Simulation summary

crystal & space group & case & functional & remark & result \\
\hline
Cd1 Ge1 O3 & R-3c & - & HSE & - & calculated Eg^dir 2.870 eV; median photon energy of the optical transitions 10.95 eV \\
calcium aluminum telluride CaAl2Te4 & Cccm & - & r²SCAN & - & softest optical mode frequency at q = 0 (negative if unstable) 28.84 cm⁻¹; average lattice thermal conductivity at 300 K 1.163 W m⁻¹ K⁻¹; lattice thermal conductivity (κxx + κyy + κzz)/3 at 300 K with one isotope per element 1.171 W m⁻¹ K⁻¹ \\
barium aluminum oxide BaAl4O7 & Pnma & C incorporated on the O sublattice, site 8d at 0.19 0.53 0.15 & r²SCAN with HSE06 band edges & - & zero-phonon transition energy for electron capture by the q = +4 defect 3.18 eV; structural relaxation energy after a defect of charge +4 captures an electron 2.12 eV; mean energy of the phonons coupled to electron capture by a center of charge +4 92 meV \\
chalcopyrite CdSiSb2 & - & - & HSE06+D3 & - & calculated direct band gap 1.22 eV; density ρ 5.54 g/cm^3; energy relative to competing phases 105 meV atom⁻¹ \\
calcium yttrium selenide CaY2Se4 & Cmcm & - & r²SCAN+rVV10 & - & occupation n_4d per Y atom 1.8; occupation n_4p per Se atom 4.9; centre of gravity of the occupied Se 4p states with respect to the top of the valence band -2.00 eV \\
MgNbRh2 & I4/mmm & - & r²SCAN & metallic, and in good metals electrons carry most of the heat & bulk/shear modulus ratio 2.61; longitudinal speed of sound 5.75 km s⁻¹; transverse speed of sound 2.90 km s⁻¹; mean sound speed 3.25 km s⁻¹; Debye temperature (ΘD) 390 K; κ_min 1.0 W m⁻¹ K⁻¹ \\
TlCu31O48 & R3 & - & r²SCAN+U & - & bulk modulus 198 GPa \\
Cd5OS4 & I-4m2 & S on Cd's site, site 4e at 0 0 0.22, in the growth that favours it most & r²SCAN with HSE06 band edges & further charges may be stable & formation energy in the +2 charge state with the Fermi level at the valence band maximum 1.25 eV \\